Computed values

With r2SCAN+rVV10, we obtain for MnRuSe2 (space group P-4m2, #115) a vibrational Helmholtz free energy at 50 K of 31 meV atom⁻¹, a vibrational Helmholtz free energy at 100 K of 27 meV atom⁻¹, a vibrational Helmholtz free energy at 298 K of -23 meV atom⁻¹, a vibrational Helmholtz free energy at 600 K of -159 meV atom⁻¹ and a vibrational Helmholtz free energy at 1000 K of -398 meV atom⁻¹.
With r2SCAN+rVV10, we obtain for CsCl-type potassium bromide a vibrational Helmholtz free energy at 50 K of 16 meV atom⁻¹, a vibrational Helmholtz free energy at 100 K of 8 meV atom⁻¹, a vibrational Helmholtz free energy at 200 K of -23 meV atom⁻¹, a vibrational Helmholtz free energy at 298 K of -66 meV atom⁻¹, a vibrational Helmholtz free energy at 600 K of -243 meV atom⁻¹ and a vibrational Helmholtz free energy at 1000 K of -537 meV atom⁻¹.
With DFT (r2SCAN), we obtain for Cd3O2S (space group Cc, #9) a vibrational Helmholtz free energy at 50 K of 41 meV atom⁻¹, a vibrational Helmholtz free energy at 100 K of 36 meV atom⁻¹, a vibrational Helmholtz free energy at 200 K of 17 meV atom⁻¹, a vibrational Helmholtz free energy at 298 K of -11 meV atom⁻¹, a vibrational Helmholtz free energy at 600 K of -138 meV atom⁻¹ and a vibrational Helmholtz free energy at 1000 K of -366 meV atom⁻¹.
Calculations on C4H4CdN10 (space group Pbcn, #60) with r2SCAN+rVV10 yield a vibrational Helmholtz free energy at 50 K of 175 meV atom⁻¹, a vibrational Helmholtz free energy at 100 K of 174 meV atom⁻¹, a vibrational Helmholtz free energy at 200 K of 169 meV atom⁻¹, a vibrational Helmholtz free energy at 298 K of 159 meV atom⁻¹, a vibrational Helmholtz free energy at 600 K of 109 meV atom⁻¹ and a vibrational Helmholtz free energy at 1000 K of 1 meV atom⁻¹.